{"compound": "Tl2UPuSe4", "space_group": "P2/m", "method": "r2SCAN+rVV10", "conduction-band density-of-states effective mass [m₀]": 5.7, "CB effective density of states at 300 K [per cm³]": 3.4e+20, "E(next same-spin CB) − E(lowest CB) [eV]": 0.07, "hole effective mass [m₀]": 6.5, "hole DOS effective mass [m₀]": 4.2, "VB effective density of states at 300 K [per cm³]": 2.2e+20}
{"compound": "orthorhombic BiMgBa₂Sb", "space_group": "Cmc2₁, #36", "system": "substitutional Cr on the Mg site", "method": "r2SCAN+rVV10 with HSE06 band edges", "zero-phonon line for electron capture in charge state 0 [eV]": 0.66, "lattice relaxation energy for electron capture by the 0 charge state [eV]": 0.18, "average phonon energy ⟨ħω⟩ for electron trapping at a defect of charge 0 [meV]": 13, "lower bound on the HR factor for electron capture at charge 0": 13.6, "classical barrier for electron capture by multiphonon emission at a center of charge 0 [eV]": 0.31, "emission maximum assuming radiative electron capture by a center of charge 0 [eV]": 0.47}
{"compound": "orthorhombic ThNI", "space_group": "Pnma, #62", "method": "HSE06", "calculated minimum direct band gap [eV]": 4.01}
{"compound": "monoclinic N₂H₈Cu₃P₄O₁₂F₄", "space_group": "P2₁/c, #14", "method": "r2SCAN+U+rVV10", "calculated minimum direct band gap [eV]": 2.48}
{"compound": "Nb8Se3S", "space_group": "I4mm", "method": "r2SCAN", "remark": "doubtful: it includes the strain energy of another functional's geometry", "mixing enthalpy with respect to P4/nmm Nb₂Se and P4/nmm Nb₂S [meV/atom]": 2.451}
{"compound": "LaMgCrSnO6", "space_group": "Pc", "method": "r2SCAN+U", "B/G": 2.05, "speed of sound (longitudinal) [km/s]": 6.95, "transverse speed of sound [km/s]": 3.78, "average speed of sound [km/s]": 4.22, "Debye temperature [K]": 554, "minimum lattice contribution to the thermal conductivity [W/mK]": 1.6}
{"compound": "rhombohedral C₂₁H₁₅BiO₆", "space_group": "R3, #146", "method": "r2SCAN+rVV10", "conduction-band density-of-states effective mass [m₀]": 6.2, "CB effective density of states at 300 K [per cm³]": 3.9e+20, "spacing of the two lowest CBs [eV]": 0.01, "hole effective mass [m₀]": 3.7, "hole DOS effective mass [m₀]": 10, "VB effective density of states at 300 K [per cm³]": 8e+20}
{"compound": "olivine-type ScLiGeO₄", "system": "hole carriers", "method": "HSE06 + spin-orbit coupling", "peak thermoelectric power factor per relaxation time at 300 K [×10¹⁰ W/(m K² s)]": 15, "peak thermoelectric power factor per relaxation time at 600 K [×10¹⁰ W/(m K² s)]": 29, "peak thermoelectric power factor per relaxation time at 900 K [×10¹⁰ W/(m K² s)]": 34}
{"compound": "CuPt-type GaInAs₂", "method": "r2SCAN+rVV10", "abs(C_Q) for Ga [MHz]": 4.93, "maximum gallium nuclear quadrupole resonance (NQR) frequency [MHz]": 2.47}
{"compound": "orthorhombic Lu₂SrO₄", "space_group": "Pnma, #62", "method": "an estimate of Ce³⁺'s light (r2SCAN+U ΔSCF and a learned potential's force constants, scaled to measurement)", "estimated photon energy of 5d → 4f emission from trivalent cerium [eV]": 2.30}
{"compound": "rhombohedral Zn₈NbZr₂Hf", "space_group": "R3m, #160", "method": "r2SCAN", "abs(C_Q) for Nb [MHz]": 33.4, "maximum niobium nuclear quadrupole resonance (NQR) frequency [MHz]": 5.56}
{"compound": "monoclinic Nd₂GeS", "space_group": "C2/c, #15", "system": "neutral S vacancy", "method": "r2SCAN", "remark": "4f moments left out", "change in net magnetic moment per vacancy [Bohr magnetons]": 0.00}
{"compound": "Au", "method": "revPBE", "a [angstrom]": 4.187, "experiment": "a = 4.07 Å (face-centered cubic, 293 K, printed as angstrom, possibly old kX scale)"}
{"compound": "orthorhombic PtNiMg₂", "space_group": "Cmmm, #65", "method": "r2SCAN", "450 nm reflectance [%]": 58, "550 nm reflectance [%]": 63, "633 nm reflectance [%]": 63, "650 nm reflectance [%]": 63}
{"compound": "CoTeO4", "space_group": "P2/m", "system": "at 300 K", "method": "r2SCAN+U+rVV10", "κ_L,a [W/mK]": 3.9, "lattice thermal conductivity κ_l in the b direction [W/mK]": 30, "κ_lat (c axis) [W/mK]": 12}
{"compound": "trigonal Zn₃Mg₃S₄Te₂", "space_group": "P3m1, #156", "method": "r2SCAN", "average electron effective mass [m₀]": 0.21}
{"compound": "K2Al2O3F2", "space_group": "C2/m", "method": "r2SCAN", "conduction-band density-of-states effective mass [m₀]": 0.50, "CB effective density of states at 300 K [per cm³]": 8.9e+18, "spacing of the two lowest CBs [eV]": 2.63, "hole effective mass [m₀]": 2.8, "hole DOS effective mass [m₀]": 5.0, "VB effective density of states at 300 K [per cm³]": 2.8e+20}
{"compound": "monoclinic Ba₃AsAt₂", "space_group": "C2/m, #12", "method": "r2SCAN+rVV10", "d_NN(Ba–As) [angstrom]": 3.24, "d_NN(Ba–At) [angstrom]": 3.52}
{"compound": "Al0.6875Ga0.3125As0.125P0.875–Al0.9375In0.0625P heterointerface, strained to Al0.9375In0.0625P (001)", "method": "HSE06 + spin-orbit coupling", "conduction band step from the first layer to the second layer [eV]": -0.160, "valence band step from the second layer to the first layer [eV]": 0.238, "calculated bandgap of the first layer [eV]": 2.150, "calculated bandgap of the second layer [eV]": 2.228}
{"compound": "trigonal Ga₂MoNb₃C₂", "space_group": "P3m1, #156", "method": "r2SCAN", "V/N [Å^3/atom]": 14.1}
{"compound": "Li2PbGeS3Se", "space_group": "Cm", "system": "(010) surface, 9.2 Å film", "method": "EV93", "calculated band gap [eV]": 2.39}
{"compound": "triclinic RuBaO₄F", "space_group": "P-1, #2", "system": "(001) surface, terminated by 2 O, with Ru beneath, from the bulk band edges", "method": "r2SCAN", "surface EA [eV]": 4.95}
{"compound": "hexagonal Fe₄LuB", "space_group": "P6/mmm, #191", "method": "r2SCAN", "real relative permittivity (n² − k²) at 633 nm": -2.9, "imaginary part of the dielectric constant at a wavelength of 633 nm": 23}
{"compound": "trigonal ZnLi₂S₂", "space_group": "P3m1, #156", "method": "r2SCAN+rVV10", "bulk elastic modulus [GPa]": 47}
{"compound": "cubic In₂SrO₄", "space_group": "Fd-3m, #227", "method": "r2SCAN", "C11 [GPa]": 147, "C12 [GPa]": 120, "C44 [GPa]": 53.6}
{"compound": "orthorhombic AlGa₂Sr", "space_group": "Pnma, #62", "method": "r2SCAN", "avg. Bader vol. (Sr) [Å^3]": 20.0, "avg. Bader vol. (Ga) [Å^3]": 27.9, "avg. Bader vol. (Al) [Å^3]": 15.3}
{"compound": "tetragonal ZnIrTi₂", "space_group": "P4/mmm, #123", "method": "r2SCAN", "enthalpy of formation [eV/atom]": -0.58}
{"compound": "tetragonal VMgAgO₄", "space_group": "I-4, #82", "method": "HSE06", "calculated band gap [eV]": 4.13}
{"compound": "rhombohedral Tl₄CdP₄S", "space_group": "R3m, #160", "system": "at 1 GPa", "method": "PBEsol", "calculated band gap [eV]": 0.00}
{"compound": "orthorhombic Ti₃O₃N₂", "space_group": "Cmcm, #63", "system": "substitutional Tm on the Ti site, site 4c at 0 0.2 0.25", "method": "HSE06", "remark": "4f levels left out", "(0/1−) thermodynamic transition level above the valence band edge [eV]": 0.00, "(0/1−) thermodynamic transition level below the conduction band edge [eV]": 2.73}
{"compound": "LuCoIr2B2", "space_group": "Cmmm", "method": "r2SCAN", "interband imaginary permittivity ε″ at 0.5 eV": 68, "interband imaginary permittivity ε″ at 0.75 eV": 37, "interband imaginary permittivity ε″ at 1 eV": 24, "interband imaginary permittivity ε″ at 1.25 eV": 24, "interband imaginary permittivity ε″ at 1.5 eV": 25, "interband imaginary permittivity ε″ at 2 eV": 21}
{"compound": "trigonal MoSrF₆", "space_group": "P312, #149", "system": "-0.8% biaxial strain in the (11-20) plane", "method": "PBEsol", "magnetic moment per atom [μ_B/atom]": 0.25}